Simulation summary

We ran r²SCAN+rVV10 on hcp Kr and found that its average atomic basin volume of krypton from Bader analysis is 42.1 Å^3.

We ran DFT (r2SCAN) on Ga$_4$Pt$_3$Y (space group P4/mmm, no. 123) and found that its average atomic basin volume of yttrium from Bader analysis is 15.7 Å^3, its average atomic basin volume of platinum from Bader analysis is 24.8 Å^3 and its average atomic basin volume of gallium from Bader analysis is 13.8 Å^3.